When monoclinic BiCmI6 (C2) is calculated with r2SCAN+rVV10, the size of the spin moment μS per curium atom with spin-orbit interaction included is 6.67 μB and the net spin moment with SOC is 6.84 μB per formula unit. We ran r²SCAN on Mg2CoIrGe2 (Ibam) and found that its mean net atomic charge of Mg from Bader analysis is 1.60 e, its mean net atomic charge of Co from Bader analysis is -0.35 e, its mean net atomic charge of Ir from Bader analysis is -1.35 e and its mean net atomic charge of Ge from Bader analysis is -0.75 e. When rhombohedral ZrAu4Ga2 (R-3m) is calculated with r²SCAN, the 4p-projected electron count per Ga site in the occupied bands is 2.6 and the gallium 4p band centre (filled states only, Fermi level at zero) is -3.74 eV. We ran r2SCAN+D4+SOC on C18H4Cl4N4S4 (P-1) and found that its calculated Eg (direct) is 1.419 eV. When monoclinic Cs2Ba2PuO6 (C2/m) is calculated with r2SCAN+U, the E_above_hull is 42 meV/atom and the theoretical density is 5.68 g/cm3. When tetragonal K2TlW2Mo2O12 (P-4m2) is calculated with r²SCAN, the heat of formation is -2.1 eV/atom. We ran r2SCAN with spin–orbit coupling on rhombohedral VSeS (R-3m) and found that its orbital moment per V atom (M ∥ c) is -0.016 μB and its orbital magnetic moment of vanadium with spins along [1 −1 0] is -0.021 μB. We ran r2SCAN with spin–orbit coupling on negative charge carriers (e⁻) in rhombohedral ZnAlAsSe (R3m) and found that its (S²σ/τ)_max at T = 300 K subject to abs(S) ≥ 100 μV/K is 1.5 ×10¹⁰ W/(m K² s) and its (S²σ/τ)_max at T = 600 K subject to abs(S) ≥ 100 μV/K is 4.6 ×10¹⁰ W/(m K² s).